Simulation summary

## Sn3Pb3STe5 (Cm), -0.8% biaxial strain in the (001) plane
HSE06 results
calculated Eg: 0.59 eV

## Li6BP(PO4)2 (Imm2), start: r²SCAN
GW (G0W0 from r2SCAN) results
calculated Eg: 1.65 eV

## AgHg5O6 (P-1)
HSE06 results
calculated Eg: 1.38 eV

## rock-salt AsDy, at the r²SCAN equilibrium geometry
HSE06 results
remark: 4f levels left out
calculated Eg: 0.00 eV

## HfSe10Sn4 (P-3m1, no. 164), uniaxial [1-100] strain of -1.5%
HSE06+D3 results
calculated Eg: 1.06 eV

## F4NiSn (C2, no. 5)
r2SCAN+U+rVV10 results
calculated Eg: 3.35 eV

## AuCo8 (I4/mmm, no. 139)
r2SCAN results
calculated Eg: 0.00 eV

## Ag2MnSiS4 (I-42m), spins parallel
B3LYP results
calculated Eg: 2.63 eV